1. CuPt-ordered AlAs2Ga: r2SCAN total magnetic moment per formula unit 0.00 μB
2. Mg3Fe9O16 in C222: PBE+U (remark: another spin order may be lower) total magnetic moment per formula unit 4.00 μB
3. AsCrFMn in P2/m: r2SCAN+rVV10 (remark: the magnetic order is undecided) total magnetic moment per formula unit 0.6 μB
4. AuBa4Co2Zn in P-6m2: PBEsol (remark: another spin order may be lower) total magnetic moment per formula unit 0.92 μB